Calculated properties

Crystal	Space group	Functional	Result
tetragonal Li2HgGeO4	I-42m, #121	r²SCAN	cell volume V 188.0 Å³; number of formula units Z 2
BaInGe	P3m1	r²SCAN	cell volume V (Z = 1) 95.25 Å³